We ran r2SCAN meta-GGA on Sc6BiAs3P2 in C2/m and found that its unit cell volume (24 atoms) is 503.3 Å³.

When Ta₂VN₃ in P6̄m2, #187 is calculated with r2SCAN meta-GGA, the unit cell volume (Z = 1) is 60.53 Å³ and the volume per atom is 10.09 Å³.

We ran MACE-MPA-0 (machine-learned potential) on KLiNb₂O₆ in R3, #146 and found that its unit cell volume (hexagonal axes) is 398.5 Å³, its number of formula units Z is 3 and its volume per atom is 13.28 Å³.

When K₆Cd₃O in C2/m, #12 is calculated with GGA-PBEsol, the unit cell volume is 750.1 Å³, the number of atoms in the cell is 20 and the volume per atom is 37.50 Å³.

When CoCuAl2 in P4/mmm is calculated with GGA-PBEsol, the unit cell volume (4 atoms) is 48.11 Å³.

When NaVCoP2 in I-4m2 is calculated with MACE-MPA-0 (machine-learned potential), the unit cell volume is 150.0 Å³ and the number of formula units Z is 2.

We ran MACE-MPA-0 (machine-learned potential) on CdHg4SeTe4 in R-3m and found that its unit cell volume (hexagonal axes) is 854.0 Å³ and its number of formula units Z is 3.

We ran r²SCAN+U on CuCr(PO₄)₂ in P2₁/m, #11 and found that its unit cell volume (Z = 2) is 254.6 Å³ and its volume per atom is 10.61 Å³.

When BaPbIrO₄ in I4mm, #107 is calculated with GGA-PBEsol, the unit cell volume (14 atoms) is 202.5 Å³ and the volume per atom is 14.46 Å³.

When LiBa2CuAs2 in P-6m2 is calculated with HSE06 hybrid DFT, the unit cell volume is 156.5 Å³ and the number of formula units Z is 1.

When Tc₃Ru in P6₃/mmc, #194 is calculated with r2SCAN meta-GGA, the unit cell volume is 112.1 Å³ and the number of formula units Z is 2.

When ZnInAsTe in Cc, #9 is calculated with r²SCAN+rVV10, the unit cell volume (Z = 4) is 449.9 Å³.

We ran revPBE on Ba2BiPbS6 in C2/m and found that its unit cell volume is 591.1 Å³, its number of atoms in the cell is 20 and its volume per atom is 29.55 Å³.

We ran GGA-PBE on PdCd₃ in Pm3̄m, #221 and found that its unit cell volume (4 atoms) is 76.47 Å³.

When MgSnN₂ in R3m, #160 is calculated with DFT-LDA, the unit cell volume (hexagonal axes, 12 atoms) is 164.4 Å³.

We ran GGA-PBE on SnGeO₄ in Cmmm, #65 and found that its unit cell volume is 133.8 Å³ and its number of formula units Z is 2.